First-principles data

Eu2TeI2 (No. 164)
functional: r²SCAN+rVV10
effective density of states in the valence band at 300 K: 3.1e+20 per cm³
E(VB) − E(VB−1) in the spin channel of the valence-band maximum: 0.00 eV
absolute VBM↑–VBM↓ separation: 2.27 eV

Ba3ScU2O9 (No. 8)
functional: r²SCAN+U
effective density of states in the valence band at 300 K: 1.2e+21 per cm³
E(VB) − E(VB−1) in the spin channel of the valence-band maximum: 0.36 eV
absolute VBM↑–VBM↓ separation: 2.68 eV

Tl2Mn2O7 (No. 227)
functional: r²SCAN+U
effective density of states in the valence band at 300 K: 2.4e+20 per cm³
E(VB) − E(VB−1) in the spin channel of the valence-band maximum: 0.00 eV
absolute VBM↑–VBM↓ separation: 0.18 eV

NiC4O4·6H2O (No. 14)
functional: r²SCAN+U+rVV10
effective density of states in the valence band at 300 K: 2.5e+20 per cm³
E(VB) − E(VB−1) in the spin channel of the valence-band maximum: 0.00 eV
absolute VBM↑–VBM↓ separation: 0.37 eV

HgNpVI6 (No. 149)
functional: r²SCAN+U+rVV10
effective density of states in the valence band at 300 K: 8.3e+18 per cm³
E(VB) − E(VB−1) in the spin channel of the valence-band maximum: 0.98 eV
absolute VBM↑–VBM↓ separation: 0.17 eV

Rb3Cr(O2)4 (I-42m)
functional: r2SCAN meta-GGA
effective density of states in the valence band at 300 K: 9.5e+20 per cm³
E(VB) − E(VB−1) in the spin channel of the valence-band maximum: 0.14 eV
absolute VBM↑–VBM↓ separation: 0.00 eV

Ba4Pu3MoO12 (No. 229)
functional: r2SCAN meta-GGA
effective density of states in the valence band at 300 K: 1.1e+21 per cm³
E(VB) − E(VB−1) in the spin channel of the valence-band maximum: 0.00 eV
absolute VBM↑–VBM↓ separation: 0.23 eV

Bi2MgVO6 (P21/c)
functional: r²SCAN+U
effective density of states in the valence band at 300 K: 9.7e+19 per cm³
E(VB) − E(VB−1) in the spin channel of the valence-band maximum: 0.05 eV
absolute VBM↑–VBM↓ separation: 0.76 eV

RbNpV2O8 (No. 12)
functional: r2SCAN meta-GGA
effective density of states in the valence band at 300 K: 1.4e+21 per cm³
E(VB) − E(VB−1) in the spin channel of the valence-band maximum: 0.40 eV
absolute VBM↑–VBM↓ separation: 1.52 eV

SrYbSi4N7 (No. 186)
functional: r2SCAN meta-GGA
effective density of states in the valence band at 300 K: 2.1e+20 per cm³
E(VB) − E(VB−1) in the spin channel of the valence-band maximum: 0.18 eV
absolute VBM↑–VBM↓ separation: 0.03 eV

UH2Cl2 (No. 166)
functional: r²SCAN+rVV10
effective density of states in the valence band at 300 K: 1.8e+20 per cm³
E(VB) − E(VB−1) in the spin channel of the valence-band maximum: 0.07 eV
absolute VBM↑–VBM↓ separation: 1.50 eV

K2NbSi6O15 (No. 2)
functional: r2SCAN meta-GGA
effective density of states in the valence band at 300 K: 8.3e+20 per cm³

Ag2BiF6 (C2/m)
functional: r2SCAN meta-GGA
effective density of states in the valence band at 300 K: 3.7e+20 per cm³
E(VB) − E(VB−1) in the spin channel of the valence-band maximum: 0.34 eV
absolute VBM↑–VBM↓ separation: 0.30 eV

Na2CoFeF8 (No. 65)
functional: r²SCAN+U
effective density of states in the valence band at 300 K: 4.3e+20 per cm³
E(VB) − E(VB−1) in the spin channel of the valence-band maximum: 0.81 eV
absolute VBM↑–VBM↓ separation: 0.56 eV

EuCl3·6H2O (P2/c)
functional: r²SCAN+rVV10
effective density of states in the valence band at 300 K: 7.8e+20 per cm³
E(VB) − E(VB−1) in the spin channel of the valence-band maximum: 0.00 eV
absolute VBM↑–VBM↓ separation: 0.09 eV

hexagonal TlNiF3
functional: r²SCAN+U
effective density of states in the valence band at 300 K: 6.2e+20 per cm³
E(VB) − E(VB−1) in the spin channel of the valence-band maximum: 0.00 eV
absolute VBM↑–VBM↓ separation: 0.03 eV

Rb3Ce2CrS6 (No. 12)
functional: r²SCAN+rVV10
effective density of states in the valence band at 300 K: 1.2e+21 per cm³
E(VB) − E(VB−1) in the spin channel of the valence-band maximum: 0.00 eV
absolute VBM↑–VBM↓ separation: 2.02 eV

TlCrBr4 (C2/c)
functional: r²SCAN+U+rVV10
effective density of states in the valence band at 300 K: 1.4e+20 per cm³
E(VB) − E(VB−1) in the spin channel of the valence-band maximum: 0.13 eV
absolute VBM↑–VBM↓ separation: 0.01 eV

BaSrAmSbO6 (P-1)
functional: r2SCAN meta-GGA
effective density of states in the valence band at 300 K: 7.9e+19 per cm³
E(VB) − E(VB−1) in the spin channel of the valence-band maximum: 0.02 eV
absolute VBM↑–VBM↓ separation: 2.58 eV

ZnMn3Cr8S16 (No. 160)
functional: r2SCAN meta-GGA
effective density of states in the valence band at 300 K: 4.5e+19 per cm³
E(VB) − E(VB−1) in the spin channel of the valence-band maximum: 0.00 eV
absolute VBM↑–VBM↓ separation: 0.14 eV

Cs2TlWF6 (Fm-3m)
functional: r²SCAN+U
effective density of states in the valence band at 300 K: 2.9e+21 per cm³
E(VB) − E(VB−1) in the spin channel of the valence-band maximum: 0.00 eV
absolute VBM↑–VBM↓ separation: 2.12 eV

Fe7Se8 (No. 152)
functional: r2SCAN meta-GGA
effective density of states in the valence band at 300 K: 2e+20 per cm³
E(VB) − E(VB−1) in the spin channel of the valence-band maximum: 0.00 eV
absolute VBM↑–VBM↓ separation: 0.00 eV

RaGdF5 (C2/c)
functional: r2SCAN meta-GGA
effective density of states in the valence band at 300 K: 7.3e+20 per cm³
E(VB) − E(VB−1) in the spin channel of the valence-band maximum: 0.00 eV
absolute VBM↑–VBM↓ separation: 0.30 eV

CrCl3·6H2O (No. 167)
functional: r²SCAN+U+rVV10
effective density of states in the valence band at 300 K: 6e+20 per cm³
E(VB) − E(VB−1) in the spin channel of the valence-band maximum: 0.00 eV
absolute VBM↑–VBM↓ separation: 0.00 eV